First-principles data

Formula & Symmetry & Functional & Result \\
\hline
rhombohedral In$_{3}$Ga$_{3}$PAs$_{5}$ & R3, #146 & DFT (r2SCAN) & cell volume V (hexagonal axes, Z = 3) 904.8 Å³ \\
AsTeCl & P63mc & vdW-DF-cx & unit-cell volume (6 atoms) 158.2 Å³; volume per atom 26.36 Å³ \\
orthorhombic Sc$_{2}$Co$_{3}$Cu$_{4}$ & Fmmm, #69 & DFT (r2SCAN) & volume of the conventional unit cell 478.1 Å³; number of atoms in the cell 36 \\
Al8Sn & I4/mmm & DFT (r2SCAN) & unit cell volume 309.3 Å³; number of formula units Z 2; volume per atom 17.18 Å³ \\